Simulation summary

Calculations on Ba$_2$Lu$_2$O$_5$ in P4/mmm, no. 123 (under biaxial strain of +1.5% in the (001) plane) with r2SCAN+D4 yield a lowest optical phonon at the zone centre (negative if imaginary) of 13.82 cm⁻¹, a mean electronic relative permittivity of 4.017, a long-wavelength refractive index (mean over directions) of 2.004 and a birefringence (extraordinary less ordinary index) of 0.038. With r²SCAN, we obtain for La$_3$SbBiAs in C2/c, no. 15 (under 1 GPa pressure) a lowest optical phonon at the zone centre (negative if imaginary) of 65.91 cm⁻¹. With GGA-PBEsol, we obtain for ZrGe$_3$Si$_2$N$_8$ in R$\bar{3}$m, no. 166 a lowest optical phonon at the zone centre (negative if imaginary) of 78.20 cm⁻¹. Calculations on TlPbI3 in R-3 with GGA-PBEsol yield a lowest optical phonon at the zone centre (negative if imaginary) of 18.95 cm⁻¹, a mean electronic relative permittivity of 5.890 and a long-wavelength refractive index (mean over directions) of 2.427.